Computed values

Mg2Sb (space group Fm-3m) / r²SCAN / cell volume V (Z = 4) 323.5 Å³ / volume per atom 26.95 Å³
RbTaS2 (space group P63/mmc) / r²SCAN / unit-cell volume (8 atoms) 167.5 Å³
zinc-blende BN / PW91 / volume of the conventional unit cell 47.59 Å³ / number of formula units Z 4
Ni2Pd5Al8 (space group R-3m) / r²SCAN / conventional cell volume (hexagonal axes, 45 atoms) 632.7 Å³ / volume per atom 14.06 Å³
Nb2As3P (space group C2/m) / MACE-MPA-0 (machine-learned potential) / volume of the unit cell 422.3 Å³ / number of atoms in the cell 24
MgTi4InN2 (space group P-6m2) / r2SCAN+SOC / unit cell volume 115.9 Å³ / number of formula units Z 1
BaMnRuP2 (space group I-4m2) / PBEsol / volume of the conventional unit cell (10 atoms) 187.4 Å³
NaLi2Ta3O6 (space group Cm) / PBEsol / unit-cell volume (24 atoms) 241.4 Å³
HfZrSe2Te2 (space group Cm) / r2SCAN+D3(BJ) / conventional cell volume 337.8 Å³ / number of formula units Z 2
GaAsO4 (space group I41md) / r²SCAN / conventional cell volume (Z = 4) 229.0 Å³
L12 Cu3Ag (space group Pm-3m) / AM05 / unit-cell volume 50.77 Å³ / number of atoms in the cell 4
CaBrCl (space group F-43m) / PBE / cell volume V (Z = 16) 1673 Å³ / volume per atom 34.86 Å³